Simulation summary

In2MoO6 in P42/mnm, electrons
functional: r2SCAN with spin–orbit coupling
Seebeck coefficient at 900 K and a carrier concentration of 1e+18 cm⁻³: -615 uV/K
Seebeck coefficient at 900 K and a carrier concentration of 1e+19 cm⁻³: -419 uV/K
Seebeck coefficient at 900 K and a carrier concentration of 1e+20 cm⁻³: -230 uV/K
Seebeck coefficient at 900 K and a carrier concentration of 1e+21 cm⁻³: -90 uV/K

matlockite-type calcium hydride chloride, p-type carriers
functional: HSE06 with spin–orbit coupling
Seebeck coefficient at 900 K and a carrier concentration of 1e+18 cm⁻³: 798 uV/K
Seebeck coefficient at 900 K and a carrier concentration of 1e+19 cm⁻³: 599 uV/K
Seebeck coefficient at 900 K and a carrier concentration of 1e+20 cm⁻³: 400 uV/K
Seebeck coefficient at 900 K and a carrier concentration of 1e+21 cm⁻³: 199 uV/K

Rb₂U₃O₈(TeO₃)₂ in P-1, No. 2, electrons in the conduction band
functional: r2SCAN with spin–orbit coupling
remark: The electrons are so heavy that they may hop rather than move in bands, which the calculation assumes
Seebeck coefficient at 900 K and a carrier concentration of 1e+18 cm⁻³: -858 uV/K
Seebeck coefficient at 900 K and a carrier concentration of 1e+19 cm⁻³: -664 uV/K
Seebeck coefficient at 900 K and a carrier concentration of 1e+20 cm⁻³: -465 uV/K
Seebeck coefficient at 900 K and a carrier concentration of 1e+21 cm⁻³: -264 uV/K

walstromite (BaCa₂Si₃O₉), p-type carriers
functional: r2SCAN with spin–orbit coupling
Seebeck coefficient at 900 K and a carrier concentration of 1e+18 cm⁻³: 742 uV/K
Seebeck coefficient at 900 K and a carrier concentration of 1e+19 cm⁻³: 543 uV/K
Seebeck coefficient at 900 K and a carrier concentration of 1e+20 cm⁻³: 344 uV/K
Seebeck coefficient at 900 K and a carrier concentration of 1e+21 cm⁻³: 129 uV/K

LiNdGe in P-62m, No. 189, p-type carriers
functional: HSE06 hybrid DFT
Seebeck coefficient at 900 K and a carrier concentration of 1e+18 cm⁻³: -32 uV/K
Seebeck coefficient at 900 K and a carrier concentration of 1e+21 cm⁻³: 119 uV/K

LaTeF in P6₃/mmc, No. 194, electrons in the conduction band
functional: HSE06 with spin–orbit coupling
Seebeck coefficient at 900 K and a carrier concentration of 1e+18 cm⁻³: -484 uV/K
Seebeck coefficient at 900 K and a carrier concentration of 1e+19 cm⁻³: -289 uV/K
Seebeck coefficient at 900 K and a carrier concentration of 1e+20 cm⁻³: -124 uV/K

SrInAsO in P6₃mc, No. 186, electrons in the conduction band
functional: HSE06 with spin–orbit coupling
Seebeck coefficient at 900 K and a carrier concentration of 1e+18 cm⁻³: -410 uV/K
Seebeck coefficient at 900 K and a carrier concentration of 1e+19 cm⁻³: -222 uV/K
Seebeck coefficient at 900 K and a carrier concentration of 1e+20 cm⁻³: -94 uV/K

SrBiO₃ in C2/m, No. 12, electrons in the conduction band
functional: HSE06 with spin–orbit coupling
Seebeck coefficient at 900 K and a carrier concentration of 1e+18 cm⁻³: -497 uV/K
Seebeck coefficient at 900 K and a carrier concentration of 1e+19 cm⁻³: -346 uV/K
Seebeck coefficient at 900 K and a carrier concentration of 1e+20 cm⁻³: -178 uV/K

silver orthotellurate in R-3, No. 148, p-type carriers
functional: r2SCAN with spin–orbit coupling
remark: The undoped crystal's own electrons and holes change the coefficient by 10 μV/K or more up to 10¹⁹ per cm³ at 600 K and up to 10²⁰ at 900 K, and the second set's often at heavier doping and lower temperature too. Those values, of which some even have their sign reversed, hang on the gap, and on giving electrons and holes the same relaxation time. r2SCAN usually makes a gap too narrow. HSE06 gives these bands a gap of 1.20 eV
Seebeck coefficient at 900 K and a carrier concentration of 1e+18 cm⁻³: -154 uV/K
Seebeck coefficient at 900 K and a carrier concentration of 1e+19 cm⁻³: -117 uV/K
Seebeck coefficient at 900 K and a carrier concentration of 1e+20 cm⁻³: 237 uV/K
Seebeck coefficient at 900 K and a carrier concentration of 1e+21 cm⁻³: 207 uV/K

CaGaTaO5 in C2/c, electrons
functional: HSE06 with spin–orbit coupling
Seebeck coefficient at 900 K and a carrier concentration of 1e+18 cm⁻³: -677 uV/K
Seebeck coefficient at 900 K and a carrier concentration of 1e+19 cm⁻³: -480 uV/K
Seebeck coefficient at 900 K and a carrier concentration of 1e+20 cm⁻³: -290 uV/K
Seebeck coefficient at 900 K and a carrier concentration of 1e+21 cm⁻³: -147 uV/K

α-lead difluoride in Pnma, No. 62, p-type carriers
functional: r2SCAN with spin–orbit coupling
Seebeck coefficient at 900 K and a carrier concentration of 1e+18 cm⁻³: 810 uV/K
Seebeck coefficient at 900 K and a carrier concentration of 1e+19 cm⁻³: 611 uV/K
Seebeck coefficient at 900 K and a carrier concentration of 1e+20 cm⁻³: 414 uV/K
Seebeck coefficient at 900 K and a carrier concentration of 1e+21 cm⁻³: 224 uV/K

langasite-type Sr₃Al₃NbSi₂O₁₄, p-type carriers
functional: r2SCAN with spin–orbit coupling
Seebeck coefficient at 900 K and a carrier concentration of 1e+18 cm⁻³: 818 uV/K
Seebeck coefficient at 900 K and a carrier concentration of 1e+19 cm⁻³: 620 uV/K
Seebeck coefficient at 900 K and a carrier concentration of 1e+20 cm⁻³: 422 uV/K
Seebeck coefficient at 900 K and a carrier concentration of 1e+21 cm⁻³: 222 uV/K

W₃Te₂Se₄ in P-6m2, No. 187, p-type carriers
functional: r2SCAN with spin–orbit coupling
remark: The undoped crystal's own electrons and holes change the coefficient by 10 μV/K or more up to 10¹⁸ per cm³ at 600 K and up to 10¹⁹ at 900 K, and the second set's often at heavier doping and lower temperature too. Those values, of which some even have their sign reversed, hang on the gap, and on giving electrons and holes the same relaxation time. r2SCAN usually makes a gap too narrow. HSE06 gives these bands a gap of 0.77 eV
Seebeck coefficient at 900 K and a carrier concentration of 1e+18 cm⁻³: -178 uV/K
Seebeck coefficient at 900 K and a carrier concentration of 1e+19 cm⁻³: 135 uV/K
Seebeck coefficient at 900 K and a carrier concentration of 1e+20 cm⁻³: 215 uV/K
Seebeck coefficient at 900 K and a carrier concentration of 1e+21 cm⁻³: 131 uV/K

Ca₂ZnSb₂ in Cmc2₁, No. 36, p-type carriers
functional: HSE06 with spin–orbit coupling
Seebeck coefficient at 900 K and a carrier concentration of 1e+18 cm⁻³: 72 uV/K
Seebeck coefficient at 900 K and a carrier concentration of 1e+19 cm⁻³: 307 uV/K
Seebeck coefficient at 900 K and a carrier concentration of 1e+20 cm⁻³: 164 uV/K

Na₂YbCdSb₂ in Pmc2₁, No. 26, electrons in the conduction band
functional: HSE06 with spin–orbit coupling
Seebeck coefficient at 900 K and a carrier concentration of 1e+18 cm⁻³: -388 uV/K
Seebeck coefficient at 900 K and a carrier concentration of 1e+19 cm⁻³: -413 uV/K
Seebeck coefficient at 900 K and a carrier concentration of 1e+20 cm⁻³: -238 uV/K
Seebeck coefficient at 900 K and a carrier concentration of 1e+21 cm⁻³: -101 uV/K

tungsten sulfide selenide in P-6m2, No. 187, electrons in the conduction band
functional: HSE06 with spin–orbit coupling
Seebeck coefficient at 900 K and a carrier concentration of 1e+18 cm⁻³: -561 uV/K
Seebeck coefficient at 900 K and a carrier concentration of 1e+19 cm⁻³: -407 uV/K
Seebeck coefficient at 900 K and a carrier concentration of 1e+20 cm⁻³: -214 uV/K
Seebeck coefficient at 900 K and a carrier concentration of 1e+21 cm⁻³: -91 uV/K

low-temperature Ru₂Ge₃, p-type carriers
functional: HSE06 hybrid DFT
Seebeck coefficient at 900 K and a carrier concentration of 1e+18 cm⁻³: 431 uV/K
Seebeck coefficient at 900 K and a carrier concentration of 1e+19 cm⁻³: 278 uV/K
Seebeck coefficient at 900 K and a carrier concentration of 1e+20 cm⁻³: 117 uV/K

alpha-PbO2-type germanium oxide in Pbcn, No. 60, p-type carriers
functional: HSE06 with spin–orbit coupling
Seebeck coefficient at 900 K and a carrier concentration of 1e+18 cm⁻³: 860 uV/K
Seebeck coefficient at 900 K and a carrier concentration of 1e+19 cm⁻³: 661 uV/K
Seebeck coefficient at 900 K and a carrier concentration of 1e+20 cm⁻³: 464 uV/K
Seebeck coefficient at 900 K and a carrier concentration of 1e+21 cm⁻³: 275 uV/K

monoclinic Y2O3 in C2/m, holes
functional: HSE06 with spin–orbit coupling
Seebeck coefficient at 900 K and a carrier concentration of 1e+18 cm⁻³: 846 uV/K
Seebeck coefficient at 900 K and a carrier concentration of 1e+19 cm⁻³: 647 uV/K
Seebeck coefficient at 900 K and a carrier concentration of 1e+20 cm⁻³: 449 uV/K
Seebeck coefficient at 900 K and a carrier concentration of 1e+21 cm⁻³: 253 uV/K

La₂HfO₅ in Pnma, No. 62, electrons in the conduction band
functional: HSE06 with spin–orbit coupling
Seebeck coefficient at 900 K and a carrier concentration of 1e+18 cm⁻³: -582 uV/K
Seebeck coefficient at 900 K and a carrier concentration of 1e+19 cm⁻³: -386 uV/K
Seebeck coefficient at 900 K and a carrier concentration of 1e+20 cm⁻³: -206 uV/K
Seebeck coefficient at 900 K and a carrier concentration of 1e+21 cm⁻³: -96 uV/K